Calculated properties

| compound | space group | theory | energy above hull (E$_{hull}$) [meV/atom] | mass density [g/cm3] | ΔH$_f$ (incl. SOC) [eV atom⁻¹] |
|---|---|---|---|---|---|
| monoclinic Cl$_8$K$_2$MoTl | P2/m, monoclinic | r2SCAN+U+rVV10 | 63 | 3.21 | -1.432 |